{"formula": "tetragonal F₄FrZn", "sg": "I4/mcm, #140", "xc": "r2SCAN", "mean Bader charge (Fr) [e]": 0.96, "mean Bader charge (Zn) [e]": 1.74, "mean Bader charge (F) [e]": -0.67}
{"formula": "monoclinic BN₂Na₃", "sg": "P2₁/c, #14", "xc": "r2SCAN", "static dielectric constant": 7.2}
{"formula": "orthorhombic Ge₆Hf₂Ta", "sg": "C222, #21", "xc": "r2SCAN", "nearest neighbours (Ge–Ge) [Å]": 2.70, "nearest neighbours (Ta–Ge) [Å]": 2.71, "nearest neighbours (Hf–Ge) [Å]": 2.73}
{"formula": "triclinic CaO₁₉Ti₈Zn₂", "sg": "P1, #1", "xc": "r2SCAN", "energy above hull [meV/atom]": 12, "cohesive energy [eV/atom]": 6.33, "density [g/cm³]": 4.37}